First-principles data

Compound, Symmetry, System, Theory, Vacuum work function [eV]
Co₂Ta₉S₆(101̄1) surface, P6̄2m, "Co-terminated, with TaS beneath", r2SCAN, 4.00
PdAu2Sn2Sb2, C2/m, "(110) surface, 7.9 Å film", AM05, 4.32
LiYCu₂P₂(101̄0) surface, P3̄m1, film thickness 6.8 Å, optB88-vdW, 4.40
Pd₄GeSb(012) surface, Pnma, -, r2SCAN, 4.56
Tb₂MgGe₂(001) surface, P4/mbm, "MgGe₂-terminated, with 2 Tb beneath", r2SCAN, 4.27
Co₄Ni₅(001) surface, I4/mmm, film thickness 5.2 Å, PBEsol, 4.95
PdTa2Te6, C2/m, "sheet, 2 layers", optPBE-vdW, 4.89
YCr₂Al₂₀(110) surface, Fd3̄m, "CrAl-terminated, with 2 Al beneath", r2SCAN, 4.19
Ti₃PbC₂(0001) surface, P6₃/mmc, -, r2SCAN, 4.64
Ni₄GeB(201) surface, P2₁/m, ISPIN = 1, r2SCAN, 4.74
cubic dizirconium carbide(110) surface, -, "Zr-terminated, with C beneath", r2SCAN, 2.82
Ba₄SrAu₃(100) surface, Cc, "terminated by a half-occupied layer of Ba, with Sr beneath", r2SCAN, 2.33
Fe7Ge3, C2/m, (20-1) surface, r2SCAN, 4.54
Tm₂Ru₃Ge₅(101) surface, Ibam, -, r2SCAN, 4.19
YPt2Si2, P4/nmm, "(001) surface, ending in Si over 2 Pt", r2SCAN, 4.57
L12 ScIn₃(110) surface, -, "terminated by 2 In, with ScIn beneath", r2SCAN, 4.07